Simulation summary

| formula | space group | method | remark | result |
|---|---|---|---|---|
| YNi2Al3 | P6/mmm, #191 | TPSS | - | unit cell volume 93.97 Å³; number of formula units Z 1 |
| Mg2Hg2STe3 | Pmm2 | DFT-PBEsol | - | unit cell volume 249.4 Å³; number of atoms in the cell 8 |
| Na2PdP | R3m, #160 | DFT-r2SCAN | - | unit cell volume (hexagonal axes, 12 atoms) 230.3 Å³ |
| CoPtNi3Al3 | P4mm, #99 | DFT-PBEsol | - | unit cell volume 94.48 Å³; number of formula units Z 1 |
| Rb2TlCaCl5 | P4/mmm, #123 | r2SCAN+rVV10 | - | unit cell volume 305.7 Å³; number of atoms in the cell 9; volume per atom 33.97 Å³ |
| Mg4AgCu | I422, #97 | EAM (force field) | doubtful: it relaxed to a cell whose proportions differ from the given one's by over 8% | unit cell volume (Z = 2) 249.5 Å³ |
| Al6MoWCo4 | I4/mmm, #139 | DFT-r2SCAN | - | unit cell volume 302.9 Å³; number of formula units Z 2 |
| AgAl5 | P4/mmm, #123 | DFT-r2SCAN | - | unit cell volume 96.90 Å³; number of formula units Z 1; volume per atom 16.15 Å³ |
| ZrPd7Pt | Imm2 | DFT-r2SCAN | - | unit cell volume (18 atoms) 278.8 Å³ |
| LaScZn2 | P4/mmm, #123 | DFT-r2SCAN | - | unit cell volume 88.60 Å³; number of atoms in the cell 4; volume per atom 22.15 Å³ |
| Cd2SnS3 | Immm, #71 | DFT-PBEsol | - | unit cell volume 252.5 Å³; number of atoms in the cell 12 |
| AgO2F | C2221, #20 | rev-vdW-DF2 | - | unit cell volume (16 atoms) 210.1 Å³ |
| TiTaNb2 | P4mm, #99 | DFT-r2SCAN | - | unit cell volume (Z = 1) 71.03 Å³; volume per atom 17.76 Å³ |
| RuNi | R-3m | DFT-PBE | - | unit cell volume (hexagonal axes) 74.96 Å³; number of formula units Z 3 |
| HfSi3O8 | Fmm2, #42 | DFT-r2SCAN | - | unit cell volume (48 atoms) 972.0 Å³ |
| Sc3VFe5 | R-3m, #166 | DFT-r2SCAN | - | unit cell volume (hexagonal axes, 54 atoms) 813.8 Å³ |